EuGa2(SeO3)4 (P2/m) was studied in r2SCAN shifted to the HSE06 gap, where its refractive index at 589 nm (at 27° from c) equals 1.94, its refractive index at 589 nm (at 25° from a) equals 1.97 and its refractive index at 589 nm (along b) equals 2.02.
K2Ge3As3 (Pnnm) was studied in r2SCAN+rVV10 shifted to the HSE06 gap, where its refractive index at 589 nm (along a) equals 3.86, its refractive index at 589 nm (along b) equals 3.28 and its refractive index at 589 nm (along c) equals 3.76.
PbLiNaCl4 (Imma) was studied in r2SCAN+rVV10 shifted to the HSE06 gap, where its refractive index at 589 nm (along a) equals 1.86, its refractive index at 589 nm (along b) equals 1.86 and its refractive index at 589 nm (along c) equals 1.88.
Within r2SCAN shifted to the HSE06 gap, PtSiSb (Pbca) is found to have a refractive index at 589 nm (along a) of 4.82, a refractive index at 589 nm (along b) of 5.02 and a refractive index at 589 nm (along c) of 5.98.
Within r2SCAN+rVV10 shifted to the HSE06 gap, KNpI6 (C2/m) is found to have a refractive index at 589 nm (along b) of 1.87, a refractive index at 589 nm (nearly perpendicular to the ab plane) of 2.05 and a refractive index at 589 nm (at 4° from a) of 2.22.
Bi2Sr2O2S3 (C2/m) was studied in r2SCAN shifted to the HSE06 gap, where its refractive index at 589 nm (at 4° from c) equals 2.33, its refractive index at 589 nm (along b) equals 3.38 and its refractive index at 589 nm (nearly perpendicular to the bc plane) equals 3.41.
Within r2SCAN shifted to the HSE06 gap, Na3VS4 (sodium tetrathiovanadate) (P-421c) is found to have a refractive index at 589 nm (across c) of 2.59 and a refractive index at 589 nm (along c) of 2.64.
KHTeOF4 (P21) was studied in r2SCAN shifted to the HSE06 gap, where its refractive index at 589 nm (at 20° from c) equals 1.52, its refractive index at 589 nm (along b) equals 1.58 and its refractive index at 589 nm (at 36° from a) equals 1.59.
Within r2SCAN+rVV10 shifted to the HSE06 gap, Bi3SbSe3 (P21/m) is found to have a refractive index at 589 nm (at 15° from c) of 2.11, a refractive index at 589 nm (along b) of 2.78 and a refractive index at 589 nm (at 13° from a) of 3.11.
Within r2SCAN+U shifted to the HSE06 gap, Sc2TiVO6 (R3) is found to have a refractive index at 589 nm (across c) of 3.61 and a refractive index at 589 nm (along c) of 3.59.
Within r2SCAN shifted to the HSE06 gap, CdHfGeO5 (C2/c) is found to have a refractive index at 589 nm (at 5° from a) of 1.91, a refractive index at 589 nm (nearly perpendicular to the ab plane) of 1.94 and a refractive index at 589 nm (along b) of 1.96.
Within r2SCAN shifted to the HSE06 gap, K3VO2S2 (P21/c) is found to have a refractive index at 589 nm (perpendicular to the ab plane) of 1.91, a refractive index at 589 nm (along a) of 1.95 and a refractive index at 589 nm (along b) of 2.08.